F-43m ZnS(110) on P-4m2 CdZnTe2(100) [zincblende (110)] by r2SCAN+rVV10 with HSE06 band edges -> E<sub>v</sub>(ZnS) - E<sub>v</sub>(CdZnTe<sub>2</sub>) -1.24 eV, E<sub>c</sub>(ZnS) - E<sub>c</sub>(CdZnTe<sub>2</sub>) 0.64 eV
(110)-oriented Sn<sub>2</sub>CdBeAs<sub>4</sub> surface (#82) by DFT (r2SCAN) -> surface energy 0.66 J/m2
Al<sub>2</sub>Ca<sub>3</sub>P<sub>4</sub> (#15), P on the Al site, at the chemical potential limit most favorable to the defect by r2SCAN with HSE06 band edges (remark: further charges may be stable) -> charge-state +2 formation energy (E<sub>F</sub> at the VB maximum) 0.07 eV, charge-state +1 formation energy (E<sub>F</sub> at the VB maximum) 0.85 eV, charge-state 0 formation energy (E<sub>F</sub> at the VB maximum) 1.57 eV, charge-state -1 formation energy (E<sub>F</sub> at the VB maximum) 3.09 eV, charge-state -2 formation energy (E<sub>F</sub> at the VB maximum) 4.39 eV
Zr4CuSnC2 (P-6m2) by DFT (r2SCAN) -> minimum zirconium–carbon bond distance d<sub>min</sub> 2.30 Å, minimum zirconium–copper bond distance d<sub>min</sub> 2.79 Å, minimum zirconium–tin bond distance d<sub>min</sub> 3.10 Å